First-principles data

| crystal | space group | method | cell volume [Å³] | number of atoms in the cell |
|---|---|---|---|---|
| monoclinic C<sub>4</sub>H<sub>9</sub>PO<sub>4</sub>Se | Pc, #7 | rVV10 | 425.7 | 38 |